Computed values

Task: estimate the mBEEF result for Ca2RuIrO6 in C2/m.
Answer: conventional cell volume (20 atoms) 228.3 Å³

Task: estimate the r2SCAN result for ordered In0.1Ga0.1Al0.8P0.8Sb0.2 in C2.
Answer: conventional cell volume (40 atoms) 899.6 Å³ and volume per atom 22.49 Å³

Task: estimate the HSE06+D3 result for GaI in Cmcm.
Answer: conventional cell volume 235.3 Å³ and number of atoms in the cell 8

Task: estimate the HSE06 result for YScAg in I4mm.
Answer: conventional cell volume (6 atoms) 150.0 Å³ and volume per atom 25.01 Å³

Task: estimate the HSE06 result for BaSrCu2Sb2 in Imm2.
Answer: conventional cell volume 671.0 Å³ and number of formula units Z 4

Q: What does r2SCAN give for CsSc2Zr2N5 in Cmmm?
A: The conventional cell volume is 301.6 Å³ and the number of atoms in the cell is 20.

Task: estimate the r2SCAN+D4 result for rock-salt RbI.
Answer: conventional cell volume 398.8 Å³ and number of atoms in the cell 8

Q: What does HSEsol give for ordered TiTa0.5Nb0.5Ge2As2 in I4mm?
A: The conventional cell volume is 387.3 Å³ and the number of atoms in the cell is 24.